Computed values

Compound & Symmetry & System & Theory & Result \\
\hline
Bi2ZnO6 & P-31m & - & r2SCAN & isochoric heat capacity (50 K) 37.8 J/(mol K); isochoric heat capacity (100 K) 81.0 J/(mol K); isochoric heat capacity (200 K) 144.9 J/(mol K); isochoric heat capacity (298 K) 179.1 J/(mol K); isochoric heat capacity (600 K) 211.5 J/(mol K); isochoric heat capacity (1000 K) 219.6 J/(mol K) \\
ScPt2Si & Cmcm & - & r2SCAN & isochoric heat capacity (50 K) 30.0 J/(mol K); isochoric heat capacity (100 K) 59.2 J/(mol K); isochoric heat capacity (200 K) 83.6 J/(mol K); isochoric heat capacity (298 K) 91.6 J/(mol K); isochoric heat capacity (600 K) 97.6 J/(mol K); isochoric heat capacity (1000 K) 98.8 J/(mol K) \\
NaHf4N5 & Immm & - & first-order quasi-harmonic phonons in HSE06 (with r2SCAN's k-mesh correction) & mean linear thermal expansion at 300 K by HSE06 7.3 10⁻⁶/K; mean linear thermal expansion from 300 to 1000 K by HSE06 8.4 10⁻⁶/K; mean Grüneisen parameter at 300 K by HSE06 1.76; thermal pressure coefficient at 300 K by HSE06 4.93 MPa/K; Reuss bulk modulus at 300 K by HSE06 223.1 GPa; heat capacity at constant pressure at 300 K by HSE06 201 J/(mol K) \\
Mg4Pt3AuSb4 & P-43m & - & r2SCAN & mean linear thermal expansion coefficient at 300 K 12.07 10⁻⁶/K; mean Grüneisen parameter at 300 K 1.852; heat capacity at constant pressure at 300 K 292.7 J/(mol K); entropy at 298.15 K 439.7 J/(mol K) \\
La3AgSnSe7 & P63 & - & r2SCAN+rVV10 & isochoric heat capacity (50 K) 130 J/(mol K); isochoric heat capacity (100 K) 227 J/(mol K); isochoric heat capacity (200 K) 277 J/(mol K); isochoric heat capacity (298 K) 289 J/(mol K); isochoric heat capacity (600 K) 296 J/(mol K); isochoric heat capacity (1000 K) 299 J/(mol K) \\
BaZn2Sb2 & Pnma & - & r2SCAN+rVV10 & vibrational entropy (50 K) 39.0 J/(mol K); vibrational entropy (100 K) 95.5 J/(mol K); vibrational entropy (200 K) 171.5 J/(mol K); vibrational entropy (298 K) 219.5 J/(mol K); vibrational entropy (600 K) 305.5 J/(mol K); vibrational entropy (1000 K) 368.5 J/(mol K) \\
NbV2P & Cmcm & biaxial ε∥ = -2%, (001) plane & PBEsol+DMFT & electronic heat capacity coefficient γ 5.620 mJ/(mol K²) \\
VP2 & C2/m & - & PBEsol+DMFT & electronic heat capacity coefficient γ 0.984 mJ/(mol K²) \\
CoIr2 & P-3m1 & - & r2SCAN & energy above hull 38 meV/atom; cohesive energy 6.29 eV/atom; states at Fermi level 1.07 per eV per atom; unenhanced Sommerfeld coefficient 7.56 mJ/(mol K²); density 18.48 g/cm³; formation energy with spin-orbit coupling 0.027 eV/atom \\
Hf2NiAu3 & P4mm & - & r2SCAN & energy above hull 0.0 meV/atom; cohesive energy 5.19 eV/atom; states at Fermi level 0.22 per eV per atom; unenhanced Sommerfeld coefficient 3.18 mJ/(mol K²); density 16.13 g/cm³; formation energy with spin-orbit coupling -0.619 eV/atom \\
NiIr5 & Cmmm & - & r2SCAN & energy above hull 49 meV/atom; cohesive energy 6.67 eV/atom; states at Fermi level 1.00 per eV per atom; unenhanced Sommerfeld coefficient 14.16 mJ/(mol K²); density 20.55 g/cm³; formation energy with spin-orbit coupling 0.030 eV/atom \\
Ta3NbFe4Co4Ga4 & P-43m & biaxial ε∥ = -1.5%, (111) plane & PBEsol+DMFT & electronic heat capacity coefficient γ 91.09 mJ/(mol K²) \\
Pt2Ni3 & I4/mmm & at the lattice parameters of Pt2Ag3 & PBEsol+DMFT & electronic heat capacity coefficient γ 53.40 mJ/(mol K²) \\
Ti2AuZn6 & Cmmm & - & r2SCAN & energy above hull 95 meV/atom; cohesive energy 2.57 eV/atom; states at Fermi level 0.47 per eV per atom; unenhanced Sommerfeld coefficient 9.99 mJ/(mol K²); density 8.25 g/cm³; formation energy with spin-orbit coupling -0.177 eV/atom \\
MgCdRh2Ge & Cm & - & PBEsol+DMFT & electronic heat capacity coefficient γ 5.495 mJ/(mol K²) \\
Cu2Au5Ga2 & C2/m & - & r2SCAN & energy above hull 43 meV/atom; cohesive energy 3.48 eV/atom; states at Fermi level 0.26 per eV per atom; unenhanced Sommerfeld coefficient 5.58 mJ/(mol K²); density 14.19 g/cm³; formation energy with spin-orbit coupling -0.091 eV/atom \\